First-principles data

When a WSi2 contact on AlSb (001) is calculated with r2SCAN with HSE06 band edges (remark: this method failed a lab check: a barrier's change between two contacts on one III–V crystal; this method failed a lab check: a barrier's change between two nitrides or other such compounds on Si or Ge), the electron barrier height is 1.04 eV and the hole barrier height is 0.53 eV.
We ran r2SCAN+rVV10 with HSE06 band edges on Im-3m Na(100) on Fm-3m LaN(100) (remark: this method failed a lab check: a barrier's change between two metals on one substrate) and found that its electron barrier height is -0.494 eV and its hole barrier height is 1.14 eV.
When an YZn (100) [Pm-3m] contact on BaCO3 (001) [Pnma], fit 2 is calculated with r2SCAN+rVV10 with HSE06 band edges (remark: this method failed a lab check: a barrier's change between two metals on one substrate), the electron barrier height is 2.33 eV and the hole barrier height is 3.94 eV.
When Pd(111) on MgCO3(10−14) (calcite structure) is calculated with r2SCAN+rVV10 with HSE06 band edges, the electron barrier height is 3.22 eV.
We ran r2SCAN with HSE06 band edges on a HfNi2Si2 contact on GaAs (001) (remark: this method failed its lab check) and found that its electron barrier height is 0.62 eV and its hole barrier height is 0.60 eV.
We ran r2SCAN+rVV10 with HSE06 band edges on a Fe2B (101) [I4/mcm] contact on RbErS2 (10-11) [R-3m] (remark: this method failed a lab check: a barrier's change between two metals on one substrate; 4f levels left out) and found that its electron barrier height is 0.731 eV and its hole barrier height is 2.43 eV.
We ran r2SCAN with HSE06 band edges on a HfB2 contact on AlGaN2 (0001) (remark: this method failed its lab check) and found that its electron barrier height is 1.98 eV and its hole barrier height is 2.21 eV.
When a Pd2As contact on AlN (10-10) is calculated with r2SCAN with HSE06 band edges (remark: this method failed its lab check), the electron barrier height is 3.21 eV and the hole barrier height is 2.40 eV.
When a Co2MnSi (111) [Fm-3m] contact on La2O2S (0001) [P-3m1] is calculated with r2SCAN+rVV10 with HSE06 band edges (remark: this method failed a lab check: a barrier's change between two metals on one substrate), the electron barrier height is 1.21 eV and the hole barrier height is 2.87 eV.
When a Nb contact on diamond (110) is calculated with r2SCAN with HSE06 band edges (remark: this method failed its lab check), the electron barrier height is 4.32 eV and the hole barrier height is 0.98 eV.
When a Mo5Si3 contact on Si (111), with segregated Bi is calculated with r2SCAN with HSE06 band edges (remark: this method failed its lab check), the electron barrier height is 0.52 eV and the hole barrier height is 0.60 eV.
When a Ni2Ge (001) [Pnma] contact on CaF2 (111) [Fm-3m] is calculated with r2SCAN+rVV10 with HSE06 band edges (remark: this method failed a lab check: a barrier's change between two metals on one substrate), the electron barrier height is 3.62 eV and the hole barrier height is 5.88 eV.
When a Ga contact on BAs (110) is calculated with r2SCAN with HSE06 band edges (remark: this method failed a lab check: a barrier's change between two contacts on one III–V crystal; this method failed a lab check: a barrier's change between two nitrides or other such compounds on Si or Ge), the electron barrier height is 1.64 eV and the hole barrier height is 0.122 eV.
We ran r2SCAN with HSE06 band edges on a Rh2Ge contact on AlP (110) (remark: this method failed a lab check: a barrier's change between two contacts on one III–V crystal; this method failed a lab check: a barrier's change between two nitrides or other such compounds on Si or Ge) and found that its electron barrier height is 0.82 eV and its hole barrier height is 1.43 eV.
We ran r2SCAN+rVV10 with HSE06 band edges on a Nb (110) [Im-3m] contact on Ga2O3 (100) [C2/m] (remark: this method failed a lab check: a barrier's change between two metals on one substrate) and found that its electron barrier height is 0.11 eV and its hole barrier height is 4.06 eV.
We ran r2SCAN with HSE06 band edges on a MgPd contact on ZnO (000-1) (remark: this method failed its lab check) and found that its electron barrier height is 0.03 eV and its hole barrier height is 2.47 eV.
When amorphous Al0.6Dy0.4O1.5 on GaN is calculated with r2SCAN with hybrid band edges (remark: a learned potential made the glass; this method failed a lab check: barrier for electrons; 4f levels left out), the conduction-band offset ΔEc (barrier for electrons) is 2.098 eV.
When P4/mmm CoPt(001) on R-3m MgCN2(01-12) is calculated with r2SCAN+rVV10 with HSE06 band edges (remark: this method failed a lab check: a barrier's change between two metals on one substrate), the electron barrier height is 2.31 eV and the hole barrier height is 2.72 eV.
We ran r2SCAN with HSE06 band edges on La5Si3 on Si(001), with segregated Ge (remark: this method failed its lab check) and found that its electron barrier height is 0.31 eV and its hole barrier height is 0.81 eV.
When Ni (111) on top of β-YF3-structured YF3 (111) is calculated with r2SCAN+rVV10 with HSE06 band edges, the electron barrier height is 4.15 eV.
When an YAg (110) [Pm-3m] contact on ZnSe (110) [F-43m] is calculated with r2SCAN+rVV10 with HSE06 band edges (remark: this method failed a lab check: a barrier's change between two metals on one substrate), the electron barrier height is 0.63 eV and the hole barrier height is 1.72 eV.
We ran r2SCAN with HSE06 band edges on Ag on AlP(110) (remark: this method failed a lab check: a barrier's change between two contacts on one III–V crystal; this method failed a lab check: a barrier's change between two nitrides or other such compounds on Si or Ge) and found that its electron barrier height is 0.88 eV and its hole barrier height is 1.38 eV.
We ran r2SCAN with HSE06 band edges on a HfSn contact on 6H-SiC (0001) (remark: this method failed its lab check) and found that its electron barrier height is 0.62 eV and its hole barrier height is 2.28 eV.
When a ScPd3 (100) [Pm-3m] contact on NaTmS2 (10-14) [R-3m] is calculated with r2SCAN+rVV10 with HSE06 band edges (remark: this method failed a lab check: a barrier's change between two metals on one substrate; 4f levels left out), the electron barrier height is 0.84 eV and the hole barrier height is 2.33 eV.